First-principles data

| Formula | Space group | Theory | Result |
|---|---|---|---|
| AuCa$_8$Pd$_5$Zn$_2$ | #42 | MACE-MPA-0 (machine-learned potential) | unit cell volume (Z = 4) 1593 Å³; volume per atom 24.89 Å³ |
| AlOs$_2$Re$_3$V$_3$W | #139 | r²SCAN | unit cell volume (40 atoms) 561.2 Å³ |
| Al$_2$FeZr | #11 | r²SCAN | unit cell volume (Z = 2) 129.9 Å³ |
| Ba$_2$PtSb$_2$ | #12 | GGA-PBEsol | unit cell volume (20 atoms) 650.6 Å³ |
| Sn2Re2S7Se | Pm | PBE+D3(BJ) | unit cell volume (12 atoms) 237.1 Å³ |
| C22H24N4O10 | P-1 | r²SCAN+rVV10 | unit cell volume 546.6 Å³; number of formula units Z 1 |
| Mo$_2$Se$_2$Te$_4$Ti | #156 | r²SCAN+rVV10 | unit cell volume 227.0 Å³; number of atoms in the cell 9; volume per atom 25.22 Å³ |
| CdGe2VO6 | R3 | r²SCAN+U | unit cell volume (hexagonal axes, Z = 3) 322.2 Å³ |
| Ca$_2$LuO$_6$Ru | #1 | r²SCAN | unit cell volume 248.2 Å³; number of atoms in the cell 20 |
| AsBrCa$_3$Cl$_2$ | #123 | HSE | unit cell volume (7 atoms) 198.0 Å³; volume per atom 28.29 Å³ |
| ordered Mg$_{0.5}$Zn$_{0.5}$O | #156 | GGA-PBE | unit cell volume (4 atoms) 49.11 Å³; volume per atom 12.28 Å³ |
| CoFe$_3$Sc$_2$ | #194 | r²SCAN | unit cell volume 174.5 Å³; number of formula units Z 2 |